- monoclinic Ca₄PBr₅ [C2/m]: AMSET without the carriers' screening of phonons (r²SCAN's bands fitted to HSE06's, with spin-orbit coupling) mobility of electrons at 600 K by AMSET 6 cm²/(V s), peak power factor with electrons at 600 K by AMSET 4.4 μW/(cm K²), Seebeck coefficient with 10¹⁹ electrons per cm³ at 600 K by AMSET -402 μV/K, peak figure of merit with electrons at 600 K for an assumed lattice 0.22, mobility of electrons at 600 K by AMSET along the second-best axis 7 cm²/(V s), rate at which polar phonons scatter electrons in the pure crystal at 600 K 477.5 per ps
- orthorhombic CdMg₂TeSe₂ [Cmc2₁]: AMSET without the carriers' screening of phonons (r²SCAN's bands fitted to HSE06's, with spin-orbit coupling) mobility of electrons at 600 K by AMSET 72 cm²/(V s), peak power factor with electrons at 600 K by AMSET 3.4 μW/(cm K²), Seebeck coefficient with 10¹⁹ electrons per cm³ at 600 K by AMSET -185 μV/K, peak figure of merit with electrons at 600 K for an assumed lattice 0.17, mobility of electrons at 600 K by AMSET along the second-best axis 72 cm²/(V s), rate at which polar phonons scatter electrons in the pure crystal at 600 K 118.4 per ps